- cubic Ba₂EuReO₆ (110) in Fm3̄m, 2 O termination above Ba₂EuReO₂: r²SCAN surface energy γ 1.0 J/m2
- vertical antimonene/MoTeSe heterostructure of monolayers: r²SCAN+rVV10 with HSE06 band edges (remark: this method failed a lab check: barrier for holes) valence band offset ΔEv (positive if lower in antimonene) -0.786 eV
- Ba2Mo2F11 in P32: r²SCAN+U mean atomic volume 16 Å³ per atom
- triclinic C₁₁H₁₂N₄O in P1̄: HSE calculated band gap Eg 4.1 eV
- orthorhombic Sr₂(VO)₃(SeO₃)₅ in Pnma: HSEsol formation energy -1.8 eV per atom
- monoclinic Rb₂Tl₂CdF₆ in C2/m: r²SCAN cadmium electric field gradient (Vzz) 5.55 ×10²¹ V/m², quadrupole asymmetry parameter for cadmium 0.49
- rhombohedral Y₈BTe₄Se₃ in R3̄m: r²SCAN+rVV10 density of states at the Fermi level 0.34 per eV per atom
- tetragonal Cs₂ZnSnTe₄ in I4̄2m: GAM hole effective mass (harmonic mean over directions) 0.599 m0